First-principles data

SrGdCuTeS2 in Cmcm was studied in r2SCAN+rVV10, where its energy of formation equals -1.72 eV per atom.
Within HSE, HfW2O8 in C2/c is found to have an energy of formation of -2.52 eV per atom.
Mg6Pd2Al in P-3m1, trigonal was studied in r²SCAN, where its energy of formation equals -0.31 eV per atom.
Within r2SCAN+rVV10, 1T-HfTe2 in P-3m1 (no spin) is found to have an energy of formation of -0.98 eV per atom.
Au7Sn in C2/m, monoclinic was studied in r²SCAN, where its energy of formation equals 0.01 eV per atom.
Within r²SCAN, La2AgSi in Fm-3m, cubic is found to have an energy of formation of -0.48 eV per atom.
Within r²SCAN, Zr3Ni8Cu in R3m, rhombohedral is found to have an energy of formation of -0.39 eV per atom.
Within GGA-PBEsol, TiNb3V2Bi2 in I4mm, tetragonal is found to have an energy of formation of 0.12 eV per atom.